First-principles data

Q: What does r²SCAN with spin–orbit coupling give for CdTe (P6₄22) (remark: The undoped crystal's own electrons and holes change the coefficient by 10 μV/K or more up to 10¹⁹ per cm³ at 900 K, and the second set's often at heavier doping and lower temperature too. Those values hang on the gap, and on giving electrons and holes the same relaxation time. r2SCAN usually makes a gap too narrow. HSE06 gives these bands a gap of 0.81 eV)?
A: The a-axis Seebeck coefficient αa (undoped, T = 300 K) is -722 μV K⁻¹, the a-axis Seebeck coefficient αa (undoped, T = 600 K) is -378 μV K⁻¹, the a-axis Seebeck coefficient αa (undoped, T = 900 K) is -260 μV K⁻¹ and the Sc (undoped, 900 K) is -132 μV K⁻¹.

Q: What does HSE06 with spin–orbit coupling give for BiTeSe (C2/m)?
A: The undoped Seebeck coefficient along the best-conducting direction at 300 K is 482 μV K⁻¹, the undoped Seebeck coefficient along the best-conducting direction at 600 K is 253 μV K⁻¹, the undoped Seebeck coefficient along the best-conducting direction at 900 K is 90 μV K⁻¹, the S (undoped, second-best conducting axis, 300 K) is -251 μV K⁻¹, the S (undoped, second-best conducting axis, 600 K) is -72 μV K⁻¹ and the S (undoped, second-best conducting axis, 900 K) is 15 μV K⁻¹.

Task: estimate the r²SCAN with spin–orbit coupling result for CdInSbSe (R3m) (remark: The undoped crystal's own electrons and holes change the coefficient by 10 μV/K or more up to 10¹⁸ per cm³ at 300 K, up to 10¹⁹ at 600 K and up to 10²⁰ at 900 K, and the second set's often at heavier doping and lower temperature too. Those values, of which some even have their sign reversed, hang on the gap, and on giving electrons and holes the same relaxation time. r2SCAN usually makes a gap too narrow. HSE06 gives these bands a gap of 0.18 eV).
Answer: 300 K thermoelectric power (TEP) without doping -3 μV K⁻¹, 600 K thermoelectric power (TEP) without doping -15 μV K⁻¹ and 900 K thermoelectric power (TEP) without doping -25 μV K⁻¹

Task: estimate the HSE06 with spin–orbit coupling result for AgCuZnSiTe₄ (I4̄).
Answer: 600 K thermoelectric power (TEP) without doping -284 μV K⁻¹ and 900 K thermoelectric power (TEP) without doping -185 μV K⁻¹

Q: What does HSE06 with spin–orbit coupling give for Na₂Cu₄S₃ (C2/m)?
A: The undoped Seebeck coefficient along the best-conducting direction at 600 K is 565 μV K⁻¹, the undoped Seebeck coefficient along the best-conducting direction at 900 K is 453 μV K⁻¹, the S (undoped, second-best conducting axis, 600 K) is -562 μV K⁻¹, the S (undoped, second-best conducting axis, 900 K) is -424 μV K⁻¹, the S (undoped, third-best conducting axis, 600 K) is -562 μV K⁻¹ and the S (undoped, third-best conducting axis, 900 K) is -401 μV K⁻¹.

Task: estimate the r²SCAN with spin–orbit coupling result for ordered W₀.₅Mo₀.₅S₂ (Amm2) (remark: The undoped crystal's own electrons and holes change the coefficient by 10 μV/K or more up to 10¹⁸ per cm³ at 900 K, and the second set's often at heavier doping and lower temperature too. Those values hang on the gap, and on giving electrons and holes the same relaxation time. r2SCAN usually makes a gap too narrow. HSE06 gives these bands a gap of 1.49 eV).
Answer: a-axis Seebeck coefficient αa (undoped, T = 600 K) -89 μV K⁻¹, a-axis Seebeck coefficient αa (undoped, T = 900 K) -47 μV K⁻¹, b-axis Seebeck coefficient αb (undoped, T = 600 K) 168 μV K⁻¹, b-axis Seebeck coefficient αb (undoped, T = 900 K) 166 μV K⁻¹, Sc (undoped, 600 K) -265 μV K⁻¹ and Sc (undoped, 900 K) -170 μV K⁻¹

Task: estimate the r²SCAN with spin–orbit coupling result for Mg2AuGaSe4 (I-42m) (remark: The undoped crystal's own electrons and holes change the coefficient by 10 μV/K or more up to 10¹⁸ per cm³ at 900 K, and the second set's often at heavier doping and lower temperature too. Those values hang on the gap, and on giving electrons and holes the same relaxation time. r2SCAN usually makes a gap too narrow. HSE06 gives these bands a gap of 1.85 eV).
Answer: a-axis Seebeck coefficient αa (undoped, T = 900 K) -619 μV K⁻¹ and Sc (undoped, 900 K) -665 μV K⁻¹

Q: What does r²SCAN with spin–orbit coupling give for Ba2ZnBiSb (Cmc21) (remark: The undoped crystal's own electrons and holes change the coefficient by 10 μV/K or more up to 10¹⁸ per cm³ at 300 K, up to 10¹⁹ at 600 K and up to 10¹⁹ at 900 K, and the second set's often at heavier doping and lower temperature too. Those values, of which some even have their sign reversed, hang on the gap, and on giving electrons and holes the same relaxation time. r2SCAN usually makes a gap too narrow. HSE06 gives these bands a gap of 0.25 eV)?
A: The a-axis Seebeck coefficient αa (undoped, T = 300 K) is 123 μV K⁻¹, the a-axis Seebeck coefficient αa (undoped, T = 600 K) is 62 μV K⁻¹, the a-axis Seebeck coefficient αa (undoped, T = 900 K) is -9 μV K⁻¹ and the b-axis Seebeck coefficient αb (undoped, T = 900 K) is -11 μV K⁻¹.

Q: What does r²SCAN with spin–orbit coupling give for Sn₃Se₂S₂ (C2/m) (remark: The undoped crystal's own electrons and holes change the coefficient by 10 μV/K or more up to 10¹⁸ per cm³ at 600 K and up to 10¹⁹ at 900 K, and the second set's often at heavier doping and lower temperature too. Those values, of which some even have their sign reversed, hang on the gap, and on giving electrons and holes the same relaxation time. r2SCAN usually makes a gap too narrow. HSE06 gives these bands a gap of 0.94 eV)?
A: The 300 K thermoelectric power (TEP) without doping is -464 μV K⁻¹, the 600 K thermoelectric power (TEP) without doping is -261 μV K⁻¹ and the 900 K thermoelectric power (TEP) without doping is -206 μV K⁻¹.

Q: What does r²SCAN with spin–orbit coupling give for CaZnGe (P6₃/mmc) (remark: The undoped crystal's own electrons and holes change the coefficient by 10 μV/K or more up to 10²⁰ per cm³ at 300 K, up to 10²⁰ at 600 K and up to 10²⁰ at 900 K, and the second set's often at heavier doping and lower temperature too. Those values, of which some even have their sign reversed, hang on the overlap, and on giving electrons and holes the same relaxation time. r2SCAN can close a real gap. HSE06 gives these bands no gap)?
A: The 300 K thermoelectric power (TEP) without doping is -25 μV K⁻¹, the 600 K thermoelectric power (TEP) without doping is -28 μV K⁻¹ and the 900 K thermoelectric power (TEP) without doping is -26 μV K⁻¹.

Q: What does r²SCAN with spin–orbit coupling give for Sb₂Te₂Se (R3m) (remark: The undoped crystal's own electrons and holes change the coefficient by 10 μV/K or more up to 10¹⁸ per cm³ at 300 K, up to 10¹⁹ at 600 K and up to 10²⁰ at 900 K, and the second set's often at heavier doping and lower temperature too. Those values hang on the gap, and on giving electrons and holes the same relaxation time. r2SCAN usually makes a gap too narrow. HSE06 gives these bands a gap of 0.28 eV)?
A: The Sc (undoped, 600 K) is 176 μV K⁻¹ and the Sc (undoped, 900 K) is 129 μV K⁻¹.

Q: What does HSE06 with spin–orbit coupling give for Mg2Ir5SiB2 (P4/mbm)?
A: The a-axis Seebeck coefficient αa (undoped, T = 300 K) is 1 μV K⁻¹, the a-axis Seebeck coefficient αa (undoped, T = 600 K) is 3 μV K⁻¹, the Sc (undoped, 300 K) is 6 μV K⁻¹, the Sc (undoped, 600 K) is 11 μV K⁻¹ and the Sc (undoped, 900 K) is 15 μV K⁻¹.

Q: What does r²SCAN with spin–orbit coupling give for Rb4OBr2 (I4/mmm) (remark: The undoped crystal's own electrons and holes change the coefficient by 10 μV/K or more up to 10¹⁹ per cm³ at 900 K, and the second set's often at heavier doping and lower temperature too. Those values hang on the gap, and on giving electrons and holes the same relaxation time. r2SCAN usually makes a gap too narrow. HSE06 gives these bands a gap of 1.70 eV)?
A: The 600 K thermoelectric power (TEP) without doping is -386 μV K⁻¹ and the 900 K thermoelectric power (TEP) without doping is -255 μV K⁻¹.

Task: estimate the r²SCAN with spin–orbit coupling result for ordered SnSe₁.₅S₀.₅ (P1̄) (remark: The undoped crystal's own electrons and holes change the coefficient by 10 μV/K or more up to 10¹⁸ per cm³ at 600 K and up to 10¹⁹ at 900 K, and the second set's often at heavier doping and lower temperature too. Those values, of which some even have their sign reversed, hang on the gap, and on giving electrons and holes the same relaxation time. r2SCAN usually makes a gap too narrow. HSE06 gives these bands a gap of 1.06 eV).
Answer: undoped Seebeck coefficient along the best-conducting direction at 600 K -392 μV K⁻¹, undoped Seebeck coefficient along the best-conducting direction at 900 K -302 μV K⁻¹, S (undoped, second-best conducting axis, 600 K) -454 μV K⁻¹, S (undoped, second-best conducting axis, 900 K) -349 μV K⁻¹, S (undoped, third-best conducting axis, 600 K) -268 μV K⁻¹ and S (undoped, third-best conducting axis, 900 K) -193 μV K⁻¹

Q: What does r²SCAN with spin–orbit coupling give for BaMgGe (P4/nmm) (remark: The undoped crystal's own electrons and holes change the coefficient by 10 μV/K or more up to 10²⁰ per cm³ at 300 K, up to 10²⁰ at 600 K and up to 10²¹ at 900 K, and the second set's often at heavier doping and lower temperature too. Those values hang on the overlap, and on giving electrons and holes the same relaxation time. r2SCAN can close a real gap. HSE06 gives these bands no gap)?
A: The 300 K thermoelectric power (TEP) without doping is 14 μV K⁻¹, the 600 K thermoelectric power (TEP) without doping is 24 μV K⁻¹ and the 900 K thermoelectric power (TEP) without doping is 28 μV K⁻¹.

Q: What does r²SCAN with spin–orbit coupling give for BiAsTe3 (P21/m) (remark: The undoped crystal's own electrons and holes change the coefficient by 10 μV/K or more up to 10¹⁸ per cm³ at 300 K, up to 10²⁰ at 600 K and up to 10²⁰ at 900 K, and the second set's often at heavier doping and lower temperature too. Those values, of which some even have their sign reversed, hang on the gap, and on giving electrons and holes the same relaxation time. r2SCAN usually makes a gap too narrow. HSE06 gives these bands a gap of 0.40 eV)?
A: The undoped Seebeck coefficient along the best-conducting direction at 300 K is -81 μV K⁻¹, the undoped Seebeck coefficient along the best-conducting direction at 600 K is -127 μV K⁻¹, the undoped Seebeck coefficient along the best-conducting direction at 900 K is -121 μV K⁻¹, the S (undoped, second-best conducting axis, 300 K) is 30 μV K⁻¹, the S (undoped, second-best conducting axis, 600 K) is -40 μV K⁻¹ and the S (undoped, second-best conducting axis, 900 K) is -50 μV K⁻¹.

Task: estimate the r²SCAN with spin–orbit coupling result for GeSb₂Te₄ (Pbam) (remark: The undoped crystal's own electrons and holes change the coefficient by 10 μV/K or more up to 10¹⁸ per cm³ at 300 K, up to 10²⁰ at 600 K and up to 10²⁰ at 900 K, and the second set's often at heavier doping and lower temperature too. Those values, of which some even have their sign reversed, hang on the gap, and on giving electrons and holes the same relaxation time. r2SCAN usually makes a gap too narrow. HSE06 gives these bands a gap of 0.38 eV).
Answer: a-axis Seebeck coefficient αa (undoped, T = 300 K) 136 μV K⁻¹, a-axis Seebeck coefficient αa (undoped, T = 600 K) 92 μV K⁻¹, a-axis Seebeck coefficient αa (undoped, T = 900 K) 77 μV K⁻¹, b-axis Seebeck coefficient αb (undoped, T = 300 K) -416 μV K⁻¹, b-axis Seebeck coefficient αb (undoped, T = 600 K) -247 μV K⁻¹ and b-axis Seebeck coefficient αb (undoped, T = 900 K) -167 μV K⁻¹

Task: estimate the HSE06 with spin–orbit coupling result for Sb2SiTe4 (R-3m).
Answer: 300 K thermoelectric power (TEP) without doping 59 μV K⁻¹

Task: estimate the r²SCAN with spin–orbit coupling result for AgHg2BSe4 (I-4) (remark: The undoped crystal's own electrons and holes change the coefficient by 10 μV/K or more up to 10¹⁸ per cm³ at 300 K, up to 10¹⁹ at 600 K and up to 10²⁰ at 900 K, and the second set's often at heavier doping and lower temperature too. Those values, of which some even have their sign reversed, hang on the gap, and on giving electrons and holes the same relaxation time. r2SCAN usually makes a gap too narrow. HSE06 gives these bands a gap of 0.59 eV).
Answer: a-axis Seebeck coefficient αa (undoped, T = 300 K) -154 μV K⁻¹, a-axis Seebeck coefficient αa (undoped, T = 600 K) -103 μV K⁻¹, a-axis Seebeck coefficient αa (undoped, T = 900 K) -89 μV K⁻¹, Sc (undoped, 300 K) -111 μV K⁻¹, Sc (undoped, 600 K) -79 μV K⁻¹ and Sc (undoped, 900 K) -62 μV K⁻¹

Task: estimate the r²SCAN with spin–orbit coupling result for ordered PtTe₀.₅Se₁.₅ (C2/m) (remark: The undoped crystal's own electrons and holes change the coefficient by 10 μV/K or more up to 10²⁰ per cm³ at 300 K, up to 10²⁰ at 600 K and up to 10²¹ at 900 K, and the second set's often at heavier doping and lower temperature too. Those values, of which some even have their sign reversed, hang on the gap, and on giving electrons and holes the same relaxation time. r2SCAN usually makes a gap too narrow. HSE06 gives these bands a gap of 0.30 eV).
Answer: 300 K thermoelectric power (TEP) without doping -64 μV K⁻¹, 600 K thermoelectric power (TEP) without doping -78 μV K⁻¹ and 900 K thermoelectric power (TEP) without doping -90 μV K⁻¹

Task: estimate the r²SCAN with spin–orbit coupling result for LiSi₂B (P4₂/nmc).
Answer: Sc (undoped, 900 K) 582 μV K⁻¹

Task: estimate the r²SCAN with spin–orbit coupling result for Cs₂HgPdCl₆ (I4/mmm) (remark: The undoped crystal's own electrons and holes change the coefficient by 10 μV/K or more up to 10¹⁸ per cm³ at 900 K, and the second set's often at heavier doping and lower temperature too. Those values hang on the gap, and on giving electrons and holes the same relaxation time. r2SCAN usually makes a gap too narrow. HSE06 gives these bands a gap of 2.15 eV).
Answer: a-axis Seebeck coefficient αa (undoped, T = 600 K) -71 μV K⁻¹, a-axis Seebeck coefficient αa (undoped, T = 900 K) -141 μV K⁻¹, Sc (undoped, 600 K) -70 μV K⁻¹ and Sc (undoped, 900 K) 109 μV K⁻¹

Q: What does r²SCAN with spin–orbit coupling give for Hf₂TeS₆ (C2/m) (remark: The undoped crystal's own electrons and holes change the coefficient by 10 μV/K or more up to 10¹⁸ per cm³ at 900 K, and the second set's often at heavier doping and lower temperature too. Those values hang on the gap, and on giving electrons and holes the same relaxation time. r2SCAN usually makes a gap too narrow. HSE06 gives these bands a gap of 1.75 eV)?
A: The undoped Seebeck coefficient along the best-conducting direction at 900 K is -515 μV K⁻¹, the S (undoped, second-best conducting axis, 900 K) is 26 μV K⁻¹ and the S (undoped, third-best conducting axis, 900 K) is 404 μV K⁻¹.

Q: What does HSE06 with spin–orbit coupling give for HfZr₂Pt₄Sb₄ (I4̄2m)?
A: The 600 K thermoelectric power (TEP) without doping is -274 μV K⁻¹ and the 900 K thermoelectric power (TEP) without doping is -152 μV K⁻¹.